Simulation summary

Formula; Symmetry; Functional; Atomic volume [Å³ per atom]
CuRhF₅; C2/c; r2SCAN+U+rVV10; 12